DFT results

cubic AlHfIrMg (#216)
functional: SevenNet-0 (machine-learned potential)
ΔH_f: -0.51 eV atom⁻¹

Ca2Cu2Sn (Immm)
functional: r²SCAN
plasma frequency: 3.20 eV
v_F,rms: 5.56 ×10⁵ m/s
resistivity–mean free path product (ρλ): 28.8 ×10⁻¹⁶ Ω m²
smallest intraband plasma frequency: 3.01 eV
ω_p,max: 3.48 eV
resistivity scaling figure of merit ρλ for the best axis: 26.5 ×10⁻¹⁶ Ω m²

triclinic C₂₂H₂₈CuN₂O₁₀ (#2)
functional: HSE
calculated minimum direct band gap: 3.95 eV

tetragonal MgPd₃Sc₂ (#123), +3.6% uniaxial strain parallel to [110]
functional: r²SCAN
energy relative to the unstrained structure: 8.867 meV per atom
tension-positive uniaxial stress: 4.473 GPa

cubic BiPr (#225)
functional: HSE
n_i at 300 K: 3.4e+20 cm⁻³
n_i at 600 K: 3.6e+20 cm⁻³
n_i at 900 K: 3.8e+20 cm⁻³

tetragonal AlH₅K₂ (#123)
functional: PBEsol+D3(BJ)
calculated E_g (direct): 2.576 eV

orthorhombic AlCuFeO₄ (#20)
functional: r2SCAN+U
E_hull: 98 meV per atom
mass per unit volume: 4.96 g/cm3

orthorhombic Br₄GeNa₂ (#65), at the lattice parameters of Na₂SnBr₄
functional: HISS+SOC
calculated electronic band gap: 3.68 eV